DFT results

ordered Mg<sub>0.5</sub>Cd<sub>0.5</sub>Se (P3m1, No. 156) was studied in r²SCAN+rVV10, where its electron effective mass in the ab plane equals 0.15 mₑ and its electron mass parallel to the c-axis equals 0.13 mₑ. Rb<sub>2</sub>Zn(SeO<sub>3</sub>)<sub>2</sub> (R-3m, No. 166) was studied in r²SCAN, where its electron effective mass in the ab plane equals 0.43 mₑ and its electron mass parallel to the c-axis equals 2.1 mₑ. CsCr(SO<sub>4</sub>)<sub>2</sub> (P-3, No. 147) was studied in r²SCAN+U, where its electron effective mass in the ab plane equals 44 mₑ. Within r²SCAN+rVV10, RbLiPb<sub>2</sub>Cl<sub>6</sub> (R3, No. 146) is found to have an electron effective mass in the ab plane of 1.1 mₑ and an electron mass parallel to the c-axis of 0.90 mₑ. Li<sub>4</sub>HfTiO<sub>6</sub> (C2, No. 5) was studied in r²SCAN, where its m<sub>e</sub>* at 15° from the (100) plane normal equals 2.3 mₑ, its electron m* (∥ b) equals 2.5 mₑ and its m<sub>e</sub>* at 15° from c equals 3.4 mₑ. Within r²SCAN+rVV10, C<sub>8</sub>H<sub>3</sub>ClO<sub>3</sub> (P-1, No. 2) is found to have a m<sub>e</sub>* (6° from [100]) of 11 mₑ, an effective electron mass along a direction 7° from [010] of 18 mₑ and an electron effective mass at 6° from the normal to the ab plane of 42 mₑ. Within r²SCAN+rVV10, LaAlTe<sub>3</sub> (C2/m, No. 12) is found to have an electron m* (∥ b) of 0.52 mₑ, an electron effective mass m<sub>e</sub>* at 18° to [10−1] of 0.72 mₑ and an electron effective mass m<sub>e</sub>* at 34° to [101] of 0.92 mₑ. LiGdSe<sub>2</sub> (I4<sub>1</sub>/amd, No. 141) was studied in r²SCAN, where its electron effective mass in the ab plane equals 0.83 mₑ and its electron mass parallel to the c-axis equals 0.63 mₑ.